Calculated properties

According to r²SCAN+rVV10 with HSE06 band edges, hexagonal SrAgP(0001) contacted by cubic Nb3Ge(111) (remark: this method failed a lab check: a barrier's change between two metals on one substrate) has a Schottky barrier to the conduction band of 0.900 eV and a Schottky barrier to the valence band of 0.0432 eV. At the r²SCAN level, La2Rh4GaSb3 [P-4m2, #115] shows an intraband plasma frequency of 3.40 eV, a vF,rms of 4.02 ×10⁵ m/s, a figure of merit ρ0λ of 18.2 ×10⁻¹⁶ Ω m², a lowest Drude plasma frequency of 2.08 eV, a highest plasma frequency ωp in any direction of 3.90 eV and a resistivity × MFP along the best axis of 13.9 ×10⁻¹⁶ Ω m².